Calculated properties

At the HSE06 + SOC level, p-type carriers in BaYAuTe2Se [Cmcm, orthorhombic] shows a highest power factor over relaxation time (with a coefficient of at least 100 microvolt per K, 300 K) of 2.5 ×10¹⁰ W/(m K² s) and a highest power factor over relaxation time (with a coefficient of at least 100 microvolt per K, 600 K) of 9.5 ×10¹⁰ W/(m K² s).
At the r²SCAN + SOC level, p-type carriers in SrBiO3 [C2/m, monoclinic] (remark: The undoped crystal's own electrons and holes change the coefficient by 10 μV/K or more up to 10¹⁸ per cm³ at 600 K and up to 10¹⁹ at 900 K, and the second set's often at heavier doping and lower temperature too. Those values, of which some even have their sign reversed, hang on the gap, and on giving electrons and holes the same relaxation time. r2SCAN usually makes a gap too narrow. HSE06 gives these bands a gap of 0.97 eV) shows a highest power factor over relaxation time (300 K) of 22 ×10¹⁰ W/(m K² s), a highest power factor over relaxation time (600 K) of 44 ×10¹⁰ W/(m K² s) and a highest power factor over relaxation time (900 K) of 60 ×10¹⁰ W/(m K² s).
At the r²SCAN + SOC level, n-type conduction in ZnPt3O6 [Cmmm, orthorhombic] (remark: The undoped crystal's own electrons and holes change the coefficient by 10 μV/K or more up to 10²⁰ per cm³ at 600 K and up to 10²⁰ at 900 K, and the second set's often at heavier doping and lower temperature too. Those values, of which some even have their sign reversed, hang on the gap, and on giving electrons and holes the same relaxation time. r2SCAN usually makes a gap too narrow. HSE06 gives these bands a gap of 1.12 eV) shows a highest power factor over relaxation time (300 K) of 22 ×10¹⁰ W/(m K² s), a highest power factor over relaxation time (600 K) of 38 ×10¹⁰ W/(m K² s) and a highest power factor over relaxation time (900 K) of 47 ×10¹⁰ W/(m K² s).
At the r²SCAN + SOC level, p-type carriers in BaNbF7 [P21/m, monoclinic] (remark: The holes are so heavy that they may hop rather than move in bands, which the calculation assumes) shows a highest power factor over relaxation time (300 K) of 8.8 ×10¹⁰ W/(m K² s), a highest power factor over relaxation time (600 K) of 11 ×10¹⁰ W/(m K² s) and a highest power factor over relaxation time (900 K) of 9.8 ×10¹⁰ W/(m K² s).